Task: estimate the r²SCAN result for Eu₂(CN₂)Cl₂ in C2/m.
Answer: mh* (2° from a) 10 m_0 and mh* along b 28 m_0

Task: estimate the r²SCAN result for the barium neptunium zirconium oxide Ba₃NpZr₂O₉ in P3̄m1.
Answer: in-plane (ab) hole effective mass 13 m_0 and hole effective mass along [001] 38 m_0

Task: estimate the r²SCAN result for the potassium molybdenum sulfide KMo₂S₄ in P2.
Answer: hole effective mass along [100] 0.87 m_0 and mh* along b 3.2 m_0

Task: estimate the r2SCAN+rVV10 result for BaYCuTe₂S in Cmcm.
Answer: hole effective mass along [100] 0.29 m_0, mh* along b 0.69 m_0 and hole effective mass along [001] 2.1 m_0

Task: estimate the r2SCAN+rVV10 result for the barium lanthanum silver sulfide BaLaAgS₃ in Cmcm.
Answer: hole effective mass along [100] 0.92 m_0, mh* along b 1.1 m_0 and hole effective mass along [001] 1.9 m_0

Q: What does r2SCAN+rVV10 give for C₁₃H₁₆Br₂Zr in P1̄?
A: The hole effective mass mh* at 12° from [001] is 4.2 m_0, the hole mass 11° off the (010) normal is 8.4 m_0 and the hole effective mass at 24° from the normal to the bc plane is 22 m_0.

Q: What does r2SCAN+rVV10 give for CsLuMnSe3 in Cmcm?
A: The mh* along b is 2.0 m_0, the hole effective mass along [001] is 5.1 m_0 and the hole effective mass along [100] is 8.1 m_0.

Task: estimate the r2SCAN+U result for the sodium nickel cobalt oxide Na₃NiCo₃O₈ in R3̄m.
Answer: in-plane (ab) hole effective mass 4.9 m_0 and hole effective mass along [001] 3.8 m_0